{"formula": "tetragonal BaTiO3(100) covered by CaNb2O4(100)", "xc": "r2SCAN+rVV10", "shortest interfacial contact distance [Å]": 2.13}
{"formula": "InGaO3(0001) covered by Si2N2O(100)", "xc": "r2SCAN+rVV10", "shortest interfacial contact distance [Å]": 1.63}
{"formula": "hexagonal ZnS(0001)A [4H polytype] covered by MoSi2(110)", "xc": "r2SCAN+rVV10", "shortest interfacial contact distance [Å]": 2.18, "dipole potential step across the interface [eV]": -1.61}
{"formula": "Cs2O(10-14) covered by MgAl2O4(100)", "xc": "r2SCAN+rVV10", "shortest interfacial contact distance [Å]": 1.71}
{"formula": "SrCN2(01-12) covered by Al(110), fit 2", "xc": "r2SCAN+rVV10", "shortest interfacial contact distance [Å]": 1.97, "dipole potential step across the interface [eV]": 1.91}
{"formula": "SrGeO3(10-1) covered by cubic C(111)", "xc": "r2SCAN+rVV10", "shortest interfacial contact distance [Å]": 1.40}
{"formula": "cubic ZnS(111)A covered by Pt(111), fit 3", "xc": "r2SCAN+rVV10", "shortest interfacial contact distance [Å]": 2.21, "dipole potential step across the interface [eV]": 0.0163}
{"formula": "CsH(110) covered by 1T'-MoTe2(001)", "xc": "r2SCAN+rVV10", "shortest interfacial contact distance [Å]": 3.46, "dipole potential step across the interface [eV]": 1.70}
{"formula": "YScO3(100) covered by cubic TaN(100)", "xc": "r2SCAN+rVV10", "shortest interfacial contact distance [Å]": 2.04, "dipole potential step across the interface [eV]": 0.20}
{"formula": "GdTaO4(001) covered by SrAg5(11-21)", "xc": "r2SCAN+rVV10", "shortest interfacial contact distance [Å]": 2.47, "dipole potential step across the interface [eV]": -0.211}
{"formula": "CdCl2(0001) covered by HfTe3(001)", "xc": "r2SCAN+rVV10", "shortest interfacial contact distance [Å]": 3.71, "dipole potential step across the interface [eV]": 0.0522}
{"formula": "As2Te3(201) covered by Pb(100)", "xc": "r2SCAN+rVV10", "shortest interfacial contact distance [Å]": 3.18, "dipole potential step across the interface [eV]": -0.51}